Simulation summary

tungsten dibromide dioxide in Fmm2 was studied in r2SCAN+D4, where its cell volume equals 449.4 Å³, its number of atoms in the cell equals 20 and its volume per atom equals 22.47 Å³.
ordered Ba0.2Ca0.8Te in I4/m was studied in r2SCAN+rVV10, where its volume of the unit cell (20 atoms) equals 686.4 Å³.